Simulation summary

HSE06+D3(BJ) predicts that LiO2Cl in Cmcm, orthorhombic has a unit cell volume (Z = 4) of 214.8 Å³.
DFT-HSE06 gives IrRh3 in Pmmm, orthorhombic a unit cell volume of 54.38 Å³, a number of atoms in the cell of 4 and a volume per atom of 13.60 Å³.
r2SCAN+D3(BJ) gives Al2SSe2 in Cc, monoclinic a unit cell volume of 474.5 Å³, a number of formula units Z of 4 and a volume per atom of 23.72 Å³.
DFT-r2SCAN predicts that Sc3Hf2N4 in C2/m, monoclinic has a unit cell volume (18 atoms) of 232.5 Å³ and a volume per atom of 12.92 Å³.
DFT-r2SCAN predicts that Sc6Ir2O in P21/c has a unit cell volume (Z = 2) of 334.4 Å³.
DFT-r2SCAN predicts that HfZrP2 in P-3m1, trigonal has a unit cell volume (8 atoms) of 146.7 Å³.
revTPSS gives RuRh in R-3m, rhombohedral a unit cell volume (hexagonal axes) of 81.48 Å³ and a number of atoms in the cell of 6.
DFT-r2SCAN gives YTiB4 in P6/mmm, hexagonal a unit cell volume (6 atoms) of 60.96 Å³.
SevenNet-l3i5 (machine-learned potential) gives Au2Cu2SnSb in I4mm a unit cell volume of 227.8 Å³ and a number of formula units Z of 2.
DFT-r2SCAN predicts that Te2Br in Pmmn, orthorhombic has a unit cell volume of 476.0 Å³ and a number of formula units Z of 4.
DFT-r2SCAN predicts that Zr2Nb3TaGe4 in Pm has a unit cell volume of 174.6 Å³ and a number of atoms in the cell of 10.
r2SCAN+U predicts that orthoferrite YFeO3 has a unit cell volume (20 atoms) of 225.8 Å³.
r2SCAN+rVV10 predicts that Hf3Te in P4/nmm, tetragonal has a unit cell volume of 190.4 Å³ and a number of formula units Z of 2.
DFT-r2SCAN predicts that CsBaSb in P4/nmm has a unit cell volume of 320.0 Å³ and a number of atoms in the cell of 6.
rigid-ion Morse (force field) predicts that SrCa3Zr4O12 in P-42m has a unit cell volume (20 atoms) of 270.6 Å³.
DFT-r2SCAN gives TaOCl2 in P6/mmm, hexagonal a unit cell volume (24 atoms) of 723.4 Å³ and a volume per atom of 30.14 Å³.